DFT results

## cubic ordered SnSb₀.₇₅As₀.₂₅ (Pm3̄m, no. 221)
DFT (PBEsol) results
highest Γ-point phonon frequency of the simulation cell: 137.7 cm⁻¹

## rhombohedral TiSiC₂ (R3m, no. 160), +2% biaxial strain in the (0001) plane
PET-MAD-S 1.6+D3(BJ) (machine-learned potential) results
lowest Γ-point phonon frequency excluding acoustic modes (imaginary reported as negative): 206.4 cm⁻¹
lattice thermal conductivity at 300 K, averaged over x, y and z: 125.3 W/(m·K)
300 K lattice thermal conductivity (LTC) transverse to the c axis: 138.0 W/(m·K)
c-axis lattice thermal conductivity at 300 K: 99.95 W/(m·K)
mean phonon thermal conductivity κph at 300 K, excluding phonon-isotope scattering: 140.7 W/(m·K)

## hexagonal Ta₂CP (P6₃/mmc, no. 194)
DFT (r2SCAN) results
volume per atom: 13.5 A^3/atom

## KMgI3 (P63/mmc), temperature: 300
PET-OMAD, anharmonic (SCPH), at 300 K (on a structure that the potential relaxed and DFT didn't) results
SCPH atomic volume at 300 K using a machine learning interatomic potential: 39.88 A^3/atom

## trigonal SrMg₂N₂ (P3̄m1, no. 164), -1.6% uniaxial strain along [11-20]
HSE06@PBE results
calculated VBM–CBM gap: 3.00 eV

## Zr (Fm-3m)
DFT (PBEsol) results
intrinsic resistivity at 300 K: 30.9 micro-ohm cm
experiment: Zr (hexagonal, P63/mmc): resistivity = 40 μΩ cm (273 K)

## cubic silver (Fm3̄m, no. 225)
DFT (r2SCAN) results
N(E) within ~0.2 eV of EF: 0.258 states/eV per atom
⟨vF⟩: 14.71 10⁵ m/s
Drude ħω_p (rms average over x, y and z): 9.336 eV
orientationally averaged ρλ figure of merit: 8.508 10⁻¹⁶ Ω m²
experiment: plasma energy = 9.2 eV (Drude fit with constant interband permittivity)

## tetragonal barium aluminum tantalate (P4/mmm, no. 123)
DFT (PBE) results
static dielectric constant κ: 49.9

## cubic Rb₂LiYF₆ (Fm3̄m, no. 225)
DFT (r2SCAN) results
G: 20 GPa
Young's modulus E: 52 GPa

## orthorhombic LiAl₃P₂S₂ (Pmc2₁, no. 26)
hybrid DFT (HSE06) results
calculated Eg (direct): 3.16 eV

## rhombohedral Li₂BaCd₂Ge₂ (R3̄m, no. 166)
isotropic Eliashberg theory in r2SCAN results
isotropic Eliashberg Tc (r2SCAN): 0.0 K

## NbW2 (I4/mmm)
SCAN results
volume per atom: 16.3 A^3/atom